* Na2SrPuS4 (space group P2/m): r2SCAN site moments (Pu) 4.05 μB
* Ba$_2$Sn$_2$Sb$_2$As (space group C2/m), 119Sn Mössbauer spectrum: r2SCAN+rVV10 isomer shift against CaSnO3 or SnO2 (Sn) 2.48 mm/s, quadrupole splitting (Sn) -0.49 mm/s, field gradient Vzz (Sn) 5.81 ×10²¹ V/m², field gradient's asymmetry (Sn) 0.23
* K$_2$CrCl$_5$·H$_2$O (space group Pnma): r2SCAN+U shear modulus 8.3 GPa, Young's modulus 21.4 GPa, Poisson ratio 0.29, density 2.33 g/cm³, hydrostatic bulk modulus 15.9 GPa, universal anisotropy index 1.7
* calcium lanthanum gallium sulfide (CaLaGa$_3$S$_7$) (space group P2$_1$), Ca-site Y ($\mathrm{Y_{Ca}}$): r2SCAN with HSE06 band edges emission width at 300 K (hole capture at charge -1) 0.57 eV
* Er(OH)$_2$Cl (space group P2$_1$/m), CB electrons: r2SCAN with spin–orbit coupling highest power factor over relaxation time (300 K) 4.3 ×10¹⁰ W/(m K² s), highest power factor over relaxation time (600 K) 12 ×10¹⁰ W/(m K² s), highest power factor over relaxation time (900 K) 22 ×10¹⁰ W/(m K² s)
* gallium bismuth arsenide (Ga$_2$BiAs) (space group R3m): r2SCAN+rVV10 electrons per atom (filled shells, Ga 4s) 1.1, band centre from the Fermi level (filled shells, Ga 4s) -7.15 eV, electrons per atom (filled shells, Ga 4p) 1.9, electrons per atom (filled shells, Bi 6s) 1.5, band centre from the Fermi level (filled shells, Bi 6s) -11.36 eV, electrons per atom (filled shells, Bi 6p) 3.3
* ordered PtS$_{1.75}$Te$_{0.25}$ (space group R3m): PET-MAD-S 1.6 (machine-learned potential) volume 21.6 Å³ per atom
* Fe(SO4)F (space group C2/c), at 300 K: r2SCAN+U median free path (heat carriers) 22 nm, median speed (heat carriers) 3.2 km/s, median lifetime (heat carriers) 5.4 ps
* hafnium vanadium carbide (HfV$_2$C$_2$) (space group R$\bar{3}$m): PBEsol+DMFT largest lasting moment of a d shell in the paramagnet 0.116 μB, largest instantaneous moment of a d shell 1.756 μB, mass enhancement of the quasiparticles 1.198
* Zr-Ti-Rh-In compound Zr$_2$TiRh$_2$In$_3$ (space group Amm2): r2SCAN electrons per atom (filled shells, In 5s) 1.1, band centre from the Fermi level (filled shells, In 5s) -6.14 eV, electrons per atom (filled shells, In 5p) 2.3, band centre from the Fermi level (filled shells, In 5p) -2.97 eV
* Ta-Nb-Ru-Co compound Ta$_3$NbRu$_3$Co (space group Amm2): r2SCAN longest distance from Ta to its first shell of neighbours 3.188 Å
* La2ScRhO6 (space group P21/c), at 600 K: r2SCAN frequency below which heat is carried in 100 nm grains (50%) 60 cm-1, frequency below which heat is carried in 100 nm grains (90%) 201 cm-1
* ordered Ba$_{0.5}$Sr$_{0.5}$AgAs (space group P$\bar{3}$m1): r2SCAN with spin–orbit coupling (remark: The undoped crystal's own electrons and holes change the coefficient by 10 μV/K or more up to 10¹⁸ per cm³ at 600 K and up to 10¹⁹ at 900 K, and the second set's often at heavier doping and lower temperature too. Those values hang on the gap, and on giving electrons and holes the same relaxation time. r2SCAN usually makes a gap too narrow. HSE06 gives these bands a gap of 0.52 eV) undoped conductivity over relaxation time (a, 300 K) 0.0052 ×10¹⁸ per Ω m s, undoped conductivity over relaxation time (a, 600 K) 0.25 ×10¹⁸ per Ω m s, undoped conductivity over relaxation time (a, 900 K) 1.5 ×10¹⁸ per Ω m s, undoped conductivity over relaxation time (c, 300 K) 0.00065 ×10¹⁸ per Ω m s, undoped conductivity over relaxation time (c, 600 K) 0.035 ×10¹⁸ per Ω m s, undoped conductivity over relaxation time (c, 900 K) 0.21 ×10¹⁸ per Ω m s
* tin oxide (SnO) (space group Cmce), (110) face, outermost layer O, subsurface Sn, pattern: 1 of 2 that end so: r2SCAN+rVV10 calculated gap at face 1.64 eV
* HfTa2NbC4 (space group Pmm2), Sn substituting for Ta (site 2 of 2), 1 in 8: LDA density of states within about 0.4 eV of the Fermi level 0.298 states/eV per atom
* gallium chromium fluoride (GaCrF$_3$) (space group P$\bar{1}$): r2SCAN+U+rVV10 quadrupole coupling size (Cr) 7.75 MHz, highest NQR line (Cr) 3.95 MHz